First-principles data

Compound  Space group  Case  Functional  Remark  Result
Ge1 Sn1 Te2  R3m  -  r2SCAN+rVV10  -  crystal density 6.28 g/cc; decomposition energy ΔE_d (compound minus competing phases) 28 meV atom⁻¹; crystal binding energy relative to isolated atoms 3.28 eV per atom
potassium calcium scandium chloride (KCaScCl6)  P-31c  -  r2SCAN+rVV10  -  VB1–VB2 splitting 0.00 eV
Ga1 In3 S2 Se2  Pm  -  MS0  -  calculated band gap E_g 1.19 eV
calcium nickel oxide (Ca4NiO5)  C2/m  -  r²SCAN  -  shear modulus of elasticity 78 GPa; modulus of elasticity in tension 195 GPa
GdZnIn intermetallic  P63/mmc  -  r²SCAN  -  fractional change in magnetic moment per fractional change in volume -0.02; B 65.8 GPa
Hf12.5Al25O62.5 glass  -  Ce-for-Al substitution (CeAl)  HSE06  this method failed its lab check; a learned potential made the glass  std. dev. of the +1/0 charge transition level (above VBM, over sites) 0.32 eV
lithium iridium fluoride (Li5Ir4F)  P2/m  -  r2SCAN+rVV10  the magnetic order is undecided  net magnetic moment μ 0.00 μ_B/atom
defect chalcopyrite ZnIn2Se4  -  -  r2SCAN+SOC  -  undoped Seebeck coefficient at 900 K -526 μV K⁻¹
zinc-blende SiC  -  Cl-for-C substitution (ClC)  r2SCAN with HSE06 band edges  further charges may be stable  zero-phonon line (ZPL) for hole capture at q = +2 1.45 eV; mean phonon energy E_ph for capture of a hole by the +2 charge state 77 meV
Sr2Rh3PtSb4  P-4m2  -  r²SCAN  -  n(Rh 4d) per atom summed over filled states 8.6; band center ε_4d − E_F of occupied Rh states -2.49 eV; n(Pt 5d) per atom summed over filled states 9.2; band center ε_5d − E_F of occupied Pt states -3.55 eV; n(Sb 5s) per atom summed over filled states 1.6; band center ε_5s − E_F of occupied Sb states -10.09 eV
Cs2O(0001)/InSe(0001) [P-6m2]  -  -  r2SCAN+rVV10  -  ideal work of separation 0.40 J/m²; shortest interfacial contact distance 3.95 angstrom; dipole potential step across the interface -2.50 eV
MgTiAuZn intermetallic  F-43m  -  r²SCAN  -  bare intraband plasma frequency ħω_p 4.16 eV; ħω of the lowest plasmon 12.88 eV; LSPR quality factor −ε′/ε″ (λ = 633 nm) 0.11; solar-weighted absorptance of an optically thick sample 46 %; visible light transmission (VLT) through a 10 nm film 34 %; average interband dielectric loss factor ε″ over the 800–2500 nm band 31